Calculated properties

the LaGaTiO₅ (11-2) surface (C2/c) (terminated by O over O and O, from the bulk band edges) was studied in hybrid DFT (HSE06), where its surface electron affinity χ equals 2.7 eV.
Within r²SCAN with spin–orbit coupling, Fe₂Ni₅Pd₅ (C2/m) is found to have a magnetocrystalline anisotropy K of 0.045 MJ/m³, a magneto-crystalline anisotropy energy E_MCA of 0.0061 meV per magnetic atom and a spin contribution to the magnetization of 0.90 T.
Within r²SCAN+U, calcium ferrite (CaFe₂O₄) is found to have a volume of 11 A^3/atom.
Within PET-OMat-S (machine-learned potential), the beta-TaNO (110) surface (P2₁/c) (7.0 Å thin film) is found to have a surface formation energy of 1.6 J m-2.
Within DFT (r2SCAN), TiMo₅Al₂ (P-4m2) is found to have a K0 of 215 GPa.
L12 Fe₃Ga was studied in hybrid DFT (HSE06), where its N(E) within ~0.4 eV of EF equals 0.410 states/eV per atom, its spin polarisation of the electronic states near the Fermi level equals -37.58 % and its maximum site-projected spin moment equals 2.825 μ_B. When Fe3Ga (Fm-3m) is measured, the ordered moment is 1.5 μB (for Fe, 298 K, site A).
Rb₂NaGaAs₂ (Ibam) was studied in r²SCAN+rVV10 shifted to the HSE06 gap, where its calculated absorption edge offset above Eg equals 0.18 eV, its direct absorption onset at α = 10 μm⁻¹ equals 2.30 eV, its direct optical absorption coefficient α at λ = 589 nm equals 4.8 per μm and its photovoltaic efficiency limit of a 0.5 μm film from direct optical transitions equals 25.5 %.
SrCo₄B₄ (P4₂/n) was studied in DFT (r2SCAN), where its average atomic basin volume of strontium from Bader analysis equals 15.3 Å3, its average atomic basin volume of cobalt from Bader analysis equals 10.7 Å3 and its average atomic basin volume of boron from Bader analysis equals 9.0 Å3.
Within DFT-PBEsol, CdMg₂Se₂Te (Cmc2₁) is found to have a K0 of 45 GPa.
Within hybrid DFT (HSE06), ordered TlBr₀.₂₅Cl₀.₇₅ (Pmmm) is found to have a calculated bandgap of 2.5 eV.
AgIn₅S₄Se₄ (P-42m) was studied in BLYP, where its formation energy equals -0.6 eV/atom.
AgIn(HPO4)2 (P21/c) was studied in r²SCAN with spin–orbit coupling, where its VB spin splitting equals 0.00 meV, its valence-band spin-splitting coefficient α equals 0.00 eV Å, its conduction band spin-splitting energy equals 0.00 meV and its CB spin-splitting coefficient α equals 0.00 eV Å.
Within DFT (r2SCAN), InAlBAs₃ (Cm) (remark: without LO-TO splitting) is found to have a top zone-centre optical mode of 598 cm^-1.
Within r²SCAN+rVV10, Cs2HgNbCl6 (C2/m) is found to have a ΔE_hull of 114 meV/atom, an atomization energy per atom of 3.43 eV/atom, a density of 3.40 g cm⁻³ and a formation energy per atom including spin-orbit coupling of -1.728 eV/atom.
Ta₃Nb₆Mo (P2₁/m) was studied in DFT (r2SCAN), where its K0 equals 191 GPa.
Potassium replacing barium (K_Ba) in Ba₆Te₃SeS₂ (C2/m) (lattice site 8j, frac. coords. 0.25 0.33 0.73, grown under conditions where the defect forms most readily) was studied in r²SCAN+rVV10 with HSE06 band edges (remark: further charges may be stable), where its E_form at the VBM (q = 0) equals 0.76 eV and its E_form at the VBM (q = -1) equals 1.18 eV.